{"formula": "12R-Ba4CeMn3O12", "xc": "r2SCAN+U shifted to the HSE06 gap", "photon energy hν at the 1 per micron onset of direct absorption [eV]": 3.97, "computed absorption onset energy minus bandgap [eV]": 0.18, "photon energy hν at the 10 per micron onset of direct absorption [eV]": 4.13, "α_direct at λ = 589 nm [per μm]": 0.00, "ideal solar conversion efficiency of a 0.5 micron thick PV cell without phonon-assisted absorption [%]": 0.0}
{"formula": "Sc2Fe3Si", "sg": "#194", "case": "(11-22) surface", "xc": "DFT-r2SCAN", "surface energy σ [J/m²]": 2.03}